formula; symmetry; theory; remark; result
intermetallic Fe₇Re₆; R3̄m; PET-OMat-S (machine-learned potential); -; "Hill shear modulus 129.8 GPa; Hill-averaged Young's modulus 333.4 GPa; second-order elastic constant C11 445.6 GPa; second-order elastic constant C12 175.6 GPa; second-order elastic constant C13 152.7 GPa; second-order elastic constant C33 465.8 GPa"
intermetallic NiPdTi₂; Pm; EAM (force field); doubtful; "Hill shear modulus 31.15 GPa; Hill-averaged Young's modulus 86.43 GPa; VRH Poisson's ratio 0.387; polycrystalline longitudinal elastic wave velocity vl 4.939 km s⁻¹; isotropic aggregate VS 2.119 km s⁻¹; θD from elastic constants 285.3 K"